First-principles data

Crystal, Space group, Functional, Conventional cell volume [Å³], Number of formula units Z, Volume per atom [Å³]
tetragonal Al4Co6NbTa, I4/mmm, HSEsol, 280.8, 2, 11.70